formula, space group, method, result
FrCrMo2O8, P-3m1, r²SCAN+U, "sizes of spin moments (with spin-orbit coupling, Cr) 2.37 μB"
Ca2LaAgSe4, P2/m, HSE06 with spin–orbit coupling, undoped conductivity over relaxation time (900 K) 0.00024 ×10¹⁸ per Ω m s
Rb2PbO3, Cmc21, r²SCANh, calculated band gap 2.67 eV
tetragonal Pd5InAl2, I4/mmm, r2SCAN, field gradient Vzz (Al) -0.49 ×10²¹ V/m²; field gradient's asymmetry (Al) 0.00; quadrupole coupling size (Al) 1.73 MHz; highest NQR line (Al) 0.519 MHz